Simulation summary

Cs$_{4}$SnSiP$_{4}$ in C2
functional: r2SCAN+rVV10
net moment per formula unit: 0.00 μB